DFT results

r²SCAN run on BaCu₂Sb₂ (space group P4/nmm) finished: plasma frequency = 4.51 eV, rms Fermi velocity = 7.79 ×10⁵ m/s, resistivity times mean free path = 19.9 ×10⁻¹⁶ Ω m², lowest plasma frequency = 2.29 eV, highest plasma frequency = 5.29 eV, resistivity times mean free path along best axis = 14.9 ×10⁻¹⁶ Ω m²
r²SCAN run on Zr3AgGa3 (space group C2/m) finished: plasma frequency = 2.48 eV, rms Fermi velocity = 2.90 ×10⁵ m/s, resistivity times mean free path = 26.5 ×10⁻¹⁶ Ω m², lowest plasma frequency = 2.08 eV, highest plasma frequency = 2.73 eV, resistivity times mean free path along best axis = 23.2 ×10⁻¹⁶ Ω m²
r²SCAN run on V₅Al₃ (space group I4/mmm) finished: plasma frequency = 3.29 eV, rms Fermi velocity = 2.72 ×10⁵ m/s, lowest plasma frequency = 3.21 eV, highest plasma frequency = 3.34 eV
r²SCAN run on Ca₂Au₃In₅ (space group Cmc2₁) finished: plasma frequency = 3.96 eV, rms Fermi velocity = 5.85 ×10⁵ m/s, resistivity times mean free path = 19.7 ×10⁻¹⁶ Ω m², lowest plasma frequency = 2.59 eV, highest plasma frequency = 5.02 eV, resistivity times mean free path along best axis = 12.8 ×10⁻¹⁶ Ω m²